DFT results

Crystal	Symmetry	Case	Theory	Remark	E_surf [J/m²]
CaNi4O8	R-3m	(0001) surface	r2SCAN+U	-	0.95
CuSbTe(010) surface	#62	8.6 Å film	HSE06	doubtful: it includes the strain energy of another functional's geometry	0.41
InPd₂(100) surface	#62	8.4 Å film	PET-OMAD-S (machine-learned potential)	-	1.35
BeLi₂I₄(100) surface	#121	-	r2SCAN+rVV10	-	0.23
LaTe₂ (lanthanum ditelluride)	#28	(001) surface	r2SCAN+rVV10	-	0.54
MnCo2Ga3	P4/mmm	(103) surface, ending in MnCoGa2 over CoGa	r²SCAN	-	1.35
Sc₁₀Ge₆C(10-10) surface	#162	2 Ge termination above 2 Sc	r²SCAN	-	1.51
CaBa₂F₆(010) surface	#71	11.9 Å film	PBEsol	-	1.20
NbCuGa	Amm2	(120) surface	r²SCAN	-	2.08
SnIn₃Au₄(111) surface	#25	-	r2SCAN+rVV10	-	0.80
CsPO₃ (cesium metaphosphate)	#114	(001) surface	r²SCAN	-	0.25
BiIn₂As(110) surface	#122	-	r2SCAN+rVV10	-	0.53
BaSiF6	Fm-3m	(110) surface, 12.1 Å film	r2SCAN+D4+SOC	-	0.55
chalcopyrite copper gallium telluride(110) surface	-	8.5 Å film	LDA	doubtful: it includes the strain energy of another functional's geometry	0.57
magnesite (MgCO3)	R-3c	(10-14) surface	r²SCAN	-	0.63
VY₂O₅(010) surface	#62	-	r²SCAN	-	1.09
FeAu	P4/nmm	(101) surface	r²SCAN	-	1.35
Pd₂SrGe₂(100) surface	#139	4.4 Å film	r²SCAN	-	0.96
TiHf₂Si₂(110) surface	#127	-	r²SCAN	-	2.46
Fe5B6	Cmmm	(001) surface, ending in half a plane of Fe2B4 over Fe3B2	r²SCAN	-	2.52
Pt₉Sc₅Si₇(21-31) surface	#174	-	r²SCAN	-	1.64
Y₅KS₈(201) surface	#12	-	r²SCAN	-	0.48
In13P11S3	P3	(11-20) surface	r2SCAN+rVV10	-	0.75
GaCr₂N MAX phase(10-12) surface	-	-	r²SCAN	-	1.62
AlNi₄Ge₃(510) surface	#8	no spin	r²SCAN	-	1.51
Ru3B	P-31m	(2-1-11) surface	r²SCAN	-	1.74
NaTi2O4	Pnma	(100) surface	r²SCAN	-	0.88
MnPt3	P63/mmc	(0001) surface, 6.8 Å film	r²SCAN	-	1.59
Cu₅Y₁₈LiSi₆S₄₂(0001) surface	#146	-	r²SCAN	may be polar	0.89
PtK₂(311) surface	#225	11.3 Å film	PET-MAD-S 1.6 (machine-learned potential)	-	0.44
MgCs₂Cl₄(001) surface	#62	-	r2SCAN+rVV10	-	0.17
SnK₂Se₃(101) surface	#2	-	r2SCAN+rVV10	-	0.22